Computed values

PET-OMAD-S (machine-learned potential) gives Na4AgAlSn2 (space group C2/m) a cell volume V of 415.8 Å³ and a number of atoms in the cell of 16.

PBE+D3(BJ) predicts that trigonal Zr4SSe6Te (space group P3m1, No. 156) has a cell volume of 293.8 Å³ and a number of formula units Z of 1.